compound	method	mean electron mass [m_e]
neighborite (NaMgF3)	r2SCAN	0.55